Formula  Symmetry  Case  Method  Remark  Result
tetragonal In3MgTi2  P4/mmm, No. 123  -  r2SCAN  -  average Bader volume per Mg atom 7.4 Å³; average Bader volume per Ti atom 14.1 Å³; average Bader volume per In atom 28.2 Å³
tetragonal Mo3Ta2  I4/mmm, No. 139  -  r2SCAN  -  shear modulus 100 GPa; tensile modulus 265 GPa; Poisson ratio 0.32; density 13.1 g/cm^3; inverse volume compressibility 248 GPa; elastic anisotropy index Aᵁ 0.43
CsGeNbS5  P-1  -  HSE06  -  computed direct band gap 1.64 eV; computed band gap with SOC 1.63 eV
tetragonal Cu2RhZn5  I4/mmm, No. 139  -  r2SCAN  -  mean atomic volume 12.9 A^3/atom
Sc2Cu3  Cmce  -  r2SCAN  -  lightness (L*) 78; colour parameter a* 5; colour coordinate b* 12; chroma in the CIE L*a*b* colour space 13
ZrMoN2  P31m  neutral Zr-on-Mo antisite (6-fold site), 36-atom cell, from the pure elements  rVV10  doubtful: it includes the strain energy of another functional's geometry  formation enthalpy -2.25 eV
orthorhombic Ca8In2N4Si  Ibam, No. 72  -  r2SCAN  -  bulk elastic modulus 47 GPa
trigonal F2O6P2Ti  P-3, No. 147  -  r²SCAN+rVV10  -  m_h* (ab plane) 4.5 m_0; m_h* along c 29 m_0
orthorhombic C2CuN3(100) surface  Cmcm, No. 63  C2CuN3 termination above C2CuN3, from the bulk band edges  r²SCAN+rVV10  -  valence band maximum below the vacuum level 5.75 eV
roterbärite (BiCuPdSe3)  -  -  r2SCAN  -  net magnetization 0.00 Bohr magnetons per atom
tetragonal CoTa8  I4/mmm, No. 139  -  r2SCAN  -  formation energy -0.01 eV atom⁻¹
InBO3  Pnma  -  r2SCAN  -  Bader partial charge averaged over In sites 2.07 e; Bader partial charge averaged over B sites 2.42 e; Bader partial charge averaged over O sites -1.50 e